Simulation summary

SrGa2S4 [Fddd, #70]; DFT (r2SCAN); energy above hull: 0.0 meV/atom; cohesive energy: 4.13 eV/atom; density: 3.55 g/cm³
Ti4O5 [I4/m, #87], Br(O) defect (4-fold site), 1 out of 20; DFT (LDA) (remark: doubtful: it includes the strain energy of another functional's geometry); substitution energy: 6.25 eV
YSc2AlN4 [R-3m, #166]; r2SCAN+D3(BJ)-ATM; lowest optical phonon at the zone centre (negative if imaginary): 138.7 cm⁻¹; mean electronic relative permittivity: 8.685; long-wavelength refractive index (mean over directions): 2.947
TlCa3I8 [R-3m]; r2SCAN+rVV10; interband ε2 (3 eV): 0.97; interband ε2 (5 eV): 3.3
K2TlBiF6 [R3, #146]; DFT (r2SCAN); mean Bader basin volume (K): 20.7 Å³; mean Bader basin volume (Tl): 31.9 Å³; mean Bader basin volume (Bi): 19.9 Å³; mean Bader basin volume (F): 18.0 Å³
CaAu2GeSe4 [I222, #23], n-type carriers; r2SCAN with spin–orbit coupling; Seebeck coefficient at 600 K (doping 1e+18 per cm³): -542 μV/K; Seebeck coefficient at 600 K (doping 1e+19 per cm³): -346 μV/K; Seebeck coefficient at 600 K (doping 1e+20 per cm³): -164 μV/K; Seebeck coefficient at 600 K (doping 1e+21 per cm³): -61 μV/K
Ga2Te5 [I4/m], Pb substituting for Ga, 1 in 16; r2SCAN+rVV10; net spin moment of the cell: 1 μB; largest spin moment on one atom: 0.113 μB
YSc2Al2 [P4/mbm]; DFT (r2SCAN) (remark: metallic, and in good metals electrons carry most of the heat); bulk over shear modulus: 1.29; longitudinal sound speed: 6.10 km/s; transverse sound speed: 3.77 km/s; mean sound speed: 4.16 km/s; Debye temperature: 437 K; minimum lattice thermal conductivity: 0.95 W/(m K)
C9H14ClN3O3 [P2_1, #4]; hybrid DFT (HSE06); computed band gap: 4.54 eV
Pb3ZrO5 [Pca2_1, #29]; r2SCAN+rVV10; volume: 17.6 Å³ per atom
BaAg2BiP (112) surface [P4/nmm, #129], P-terminated, with Ag beneath; r2SCAN+rVV10; surface energy: 0.68 J/m²
Cs2KPa2O7 [I4/mmm, #139]; DFT (r2SCAN); Curie Weiss temperature: 53 K
DyNiGe2 [Immm, #71]; DFT (r2SCAN); states at the Fermi level: 0.36 per eV per atom
LiTlSrO3 [P2_1/m, #11]; DFT (r2SCAN); field gradient Vzz (Sr): -2.90 ×10²¹ V/m²; field gradient's asymmetry (Sr): 0.46; quadrupole coupling size (Sr): 21.4 MHz; highest NQR line (Sr): 3.50 MHz
β-TeO3 (01-12)/orthorhombic GeAsSe (001) interface, coincidence cell 2; r2SCAN+rVV10; work of separation: 1.05 J/m²; shortest distance across: 1.73 Å; interface dipole: 3.66 eV
MgPt7In2P2 [I4/mmm, #139]; DFT (r2SCAN); unscreened plasma energy of free electrons: 3.92 eV; least unscreened plasma energy over polarisations: 3.06 eV; lowest plasmon: 15.45 eV; plasmonic quality −ε1/ε2 at 633 nm: 0.22; sunlight absorbed by an opaque piece: 35 %; daylight through a 10 nm film: 20 %
ZnPdPt2O6 [Cmmm, #65]; DFT (r2SCAN); electrons per atom (filled shells, O 2p): 4.9; band centre from the valence band top (filled shells, O 2p): -4.84 eV
BaTaF7 [Pa-3, #205], Ti(Ta) defect; r2SCAN with HSE06 band edges (remark: further charges may be stable); emission width at 300 K (electron capture at charge 0): 0.97 eV
C10H16BrCuN4S2 [C2/c, #15]; r2SCAN+rVV10; energy above hull: 185 meV/atom; cohesive energy: 4.39 eV/atom; density: 1.80 g/cm³
Fe2Sc2O7 [Fd-3m, #227]; r2SCAN+U; interband ε2 (3 eV): 3.8; interband ε2 (5 eV): 4.1
Ba4Sn3O10 [Cmce]; DFT (r2SCAN) (remark: without LO-TO splitting); highest zone-center phonon: 789 cm⁻¹
Hf3ZrZn4 [P4/mmm, #123]; DFT (r2SCAN); permittivity at 633 nm (ε1): 6.1; permittivity at 633 nm (ε2): 26